First-principles data

We ran r²SCAN+rVV10 on InSr$_{2}$LiBr$_{6}$ in No. 146 and found that its In 5s PDOS per atom integrated over occupied states is 1.9, its In 5s-band center vs. VBM (occupied states) is -2.26 eV, its In 5p PDOS per atom integrated over occupied states is 0.9, its Br 4p PDOS per atom integrated over occupied states is 5.7 and its Br 4p-band center vs. VBM (occupied states) is -2.34 eV.
When Ga$_{4}$La$_{3}$Ge$_{2}$ in No. 12 is calculated with DFT (r2SCAN), the Ga 4p PDOS per atom integrated over occupied states is 2.1, the Ga 4p-band center vs. E$_{F}$ (occupied states) is -2.82 eV, the Ge 4s PDOS per atom integrated over occupied states is 1.2, the Ge 4s-band center vs. E$_{F}$ (occupied states) is -9.02 eV, the Ge 4p PDOS per atom integrated over occupied states is 2.8 and the Ge 4p-band center vs. E$_{F}$ (occupied states) is -2.96 eV.